Simulation summary

Crystal, Symmetry, System, Theory, Remark, Result
Co3O2F4, No. 2, -, r2SCAN+U, -, elastic constant (C44) 52.6 GPa; elastic constant (C55) 70.5 GPa; elastic constant (C66) 90.2 GPa; elastic constant (C14) 11.1 GPa; elastic constant (C15) -11.8 GPa; elastic constant (C16) -7.8 GPa
Mg2SnF6, P-31m, -, r2SCAN, -, bulk over shear modulus 2.62; longitudinal sound speed 5.45 km/s; transverse sound speed 2.74 km/s; mean sound speed 3.07 km/s; Debye temperature 384 K; minimum lattice thermal conductivity 1.1 W/(m K)
NbCrFe, Imma, -, r2SCAN, -, largest spin moment within a sphere 2.34 μB; best other order less best altermagnet -110 meV per magnetic atom
HfLi2AgAuHg, Pm, 1 + 1 superlattice, HISS, -, volume 18.0 Å³/atom
InAl3P3As, No. 25, -, r2SCAN+D3(BJ), -, lowest optical phonon at the zone centre (negative if imaginary) 74.98 cm⁻¹; mean electronic relative permittivity 8.007; long-wavelength refractive index (mean over directions) 2.830
RbPO2F2, Pnma, electrons, r2SCAN+SOC, -, Seebeck coefficient at 300 K (doping 1e+18 per cm³) -414 μV/K; Seebeck coefficient at 300 K (doping 1e+19 per cm³) -223 μV/K; Seebeck coefficient at 300 K (doping 1e+20 per cm³) -74 μV/K
ScZrBi, No. 139, -, AM05, -, volume 23.4 Å³/atom
K2HgSiTe4, No. 121, -, r2SCAN, -, volume 33.8 Å³/atom
film of Yb (111) [Fm-3m] on Ge2Sb2Te5 (0001) [P-3m1], -, -, r2SCAN+rVV10, this method failed a lab check: work of separation, work of separation 1.38 J/m²
"melt-quenched amorphous Si–Mg–Al–O (20.2 at.% Si, 14.4 at.% Mg, 4.3 at.% Al and 61.2 at.% O)", -, -, r2SCAN+rVV10, a learned potential made the glass, electronic dielectric constant 2.48; static dielectric constant 6.32
Sr2Bi2Te5, No. 164, -, r2SCAN+rVV10, -, energy above hull 36 meV/atom; cohesive energy 3.41 eV/atom; density 6.32 g/cm³; formation energy with spin-orbit coupling -0.970 eV/atom
In3GaP4, No. 215, "temperature: 300, mass of: P, mass: 74.9", "Boltzmann equation in r2SCAN+rVV10, with P's mass set to 74.9", -, "share of the lattice thermal conductivity that is tunnelling between modes at 300 K by the Boltzmann equation in r2SCAN, with one element's mass changed 0.82 %; share of the heat-carrying phonons' scattering that is by four-phonon collisions at 300 K by the Boltzmann equation in r2SCAN, with one element's mass changed 10.5 %; free path beyond which half of the heat is carried at 300 K by the Boltzmann equation in r2SCAN, with one element's mass changed 296.9 nm; lattice thermal conductivity along a at 300 K by the Boltzmann equation in r2SCAN, with one element's mass changed 23.22 W/(m K); lattice thermal conductivity along b at 300 K by the Boltzmann equation in r2SCAN, with one element's mass changed 23.22 W/(m K); lattice thermal conductivity along c at 300 K by the Boltzmann equation in r2SCAN, with one element's mass changed 23.22 W/(m K)"
Ag2HfTe3, C2/m, -, r2SCAN+rVV10, -, electron mass (along b) 0.45 m_e; electron mass (at 14° from [101]) 1.6 m_e; electron mass (at 31° from c) 6.3 m_e
Ca2Zn3Ga, Fmmm, -, r2SCAN, -, field gradient Vzz (Ga) 9.10 ×10²¹ V/m²; field gradient's asymmetry (Ga) 0.01; quadrupole coupling size (Ga) 37.6 MHz; highest NQR line (Ga) 18.8 MHz
Ni2AgSn, Ama2, -, PBEsol, -, lowest optical phonon at the zone centre (negative if imaginary) 45.96 cm⁻¹
Ca3Ga2O6, No. 14, (010) face, r2SCAN, -, surface energy 0.96 J/m2